Calculated properties

| formula | symmetry | functional | result |
|---|---|---|---|
| MgFe2P2 | I4/mmm | r²SCAN | largest spin moment within a sphere 1.04 μB |
| Fe(NH3)2PO4 | Pnma | r2SCAN+U | largest spin moment within a sphere 4.02 μB; best other order less best altermagnet -9.5 meV per magnetic atom |
| Sc8FeBi2 | Immm | r²SCAN | largest spin moment within a sphere 0.66 μB |
| MnPd3As2 | P-1 | r²SCAN | largest spin moment within a sphere 3.64 μB |
| UAl4 (uranium tetraaluminide) | Imma | r²SCAN | largest spin moment within a sphere 2.38 μB |
| Zr2Fe12P7 | P-6 | r²SCAN | largest spin moment within a sphere 2.36 μB |
| NbFeRhIr | I-4m2 | r²SCAN | largest spin moment within a sphere 3.06 μB |
| MnIn2GaO6 | P1 | r2SCAN+U | largest spin moment within a sphere 3.35 μB |
| Y2CoIr3 | R-3m | r²SCAN | largest spin moment within a sphere 1.74 μB |
| Mo2Cr4Al3C3 | C2/c | r²SCAN | largest spin moment within a sphere 1.34 μB; best other order less best altermagnet -17 meV per magnetic atom |
| MgFeV(P2O7)2 | P1 | r2SCAN+U | largest spin moment within a sphere 4.04 μB |
| YFe2O4 | P-1 | r2SCAN+U | largest spin moment within a sphere 3.86 μB |
| Mg3ZrAg2 | P4/mmm | r²SCAN | largest spin moment within a sphere 0.53 μB |
| GdSb2 | Cmce | r2SCAN+rVV10 | largest spin moment within a sphere 7.10 μB; best other order less best altermagnet -7.9 meV per magnetic atom |
| La2VIr3P4 | P-4m2 | r²SCAN | largest spin moment within a sphere 1.86 μB |
| MnFeAl2 | P4/mmm | r²SCAN | largest spin moment within a sphere 3.16 μB |